DFT results

Ba2SnTiO6 (P4mm) by DFT (r2SCAN) => unit cell volume 135.8 Å³, number of atoms in the cell 10
orthorhombic Cs-Rb-Pt compound CsRbPt (#62) by DFT-PBE => conventional cell volume (Z = 4) 480.5 Å³
Ca3SiO5 (P4/ncc) by DFT (r2SCAN) => unit-cell volume 475.9 Å³, number of formula units Z 4
orthorhombic barium strontium zirconium oxide BaSrZr2O6 (#44) by DFT-PBEsol => cell volume 284.9 Å³, number of formula units Z 2
BaIrNiAg (R3m) by MACE-MPA-0 (machine-learned potential) => unit cell volume (hexagonal axes, Z = 3) 282.2 Å³
Zr2NbCN2 (Cm) by PET-MAD-S 1.6 (machine-learned potential) => unit cell volume 307.0 Å³, number of atoms in the cell 24
monoclinic lithium hafnium oxide Li2HfO3 (#12) by hybrid DFT (HSE06) => volume of the conventional unit cell (24 atoms) 241.4 Å³, volume per atom 10.06 Å³
monoclinic hafnium niobium carbide HfNb2C3 (#12) by DFT (r2SCAN) => volume of the unit cell 278.9 Å³, number of formula units Z 4
cubic Ti-Mo-Al compound TiMo2Al (#225) by MACE-MPA-0 (machine-learned potential) => unit cell volume (Z = 4) 245.5 Å³
Hf4C3N (Pm-3m) by DFT (r2SCAN) => cell volume V 98.08 Å³, number of formula units Z 1
PdSn (Pnma) by SevenNet-l3i5 (machine-learned potential) => unit cell volume (Z = 4) 159.6 Å³
Ti2NiAl3 (P63/mmc) by DFT (r2SCAN) (remark: doubtful) => conventional cell volume 177.9 Å³, number of formula units Z 2
RbPtTeO6 (P312) by DFT (r2SCAN) => cell volume V 150.8 Å³, number of formula units Z 1
Y3Ni3Al3H (P-6) by DFT (r2SCAN) => unit-cell volume 165.1 Å³, number of atoms in the cell 10, volume per atom 16.51 Å³
tetragonal Cu-Sn-Bi compound CuSnBi (#107) by r²SCAN+rVV10 => unit-cell volume (6 atoms) 138.3 Å³, volume per atom 23.05 Å³
Ga2InN3 (R3) by DFT (r2SCAN) => volume of the unit cell (hexagonal axes) 459.5 Å³, number of atoms in the cell 36